Calculated properties

With r²SCAN, we obtain for monoclinic CdHgSTe [Pm, No. 6] a unit cell volume of 242.4 Å³ and a number of formula units Z of 2.
With PBEsol, we obtain for tetragonal NbRh2Zn [I4/mmm, No. 139] a volume of the unit cell of 114.5 Å³, a number of formula units Z of 2 and a volume per atom of 14.32 Å³.
With HSE06, we obtain for monoclinic BiInS2 [P21/m, No. 11] a unit cell volume of 212.0 Å³, a number of formula units Z of 2 and a volume per atom of 26.50 Å³.
With r²SCAN, we obtain for tetragonal Ga7N2P5 [I-4m2, No. 119] a unit cell volume of 487.0 Å³ and a number of formula units Z of 2.
Calculations on cubic Zr3AlC [Pm-3m, No. 221] with r²SCAN+rVV10 yield a volume of the unit cell (5 atoms) of 91.70 Å³ and a volume per atom of 18.34 Å³.
With r²SCAN, we obtain for orthorhombic Ca2CeS4 [Pbam, No. 55] a unit cell volume (Z = 2) of 344.5 Å³ and a volume per atom of 24.61 Å³.
With r²SCAN, we obtain for Ba2MnTaO6 [P42/mmc] a cell volume V of 534.4 Å³ and a number of atoms in the cell of 40.
With r²SCAN+U, we obtain for CoMnF4 [P2/m] a unit cell volume (12 atoms) of 147.2 Å³.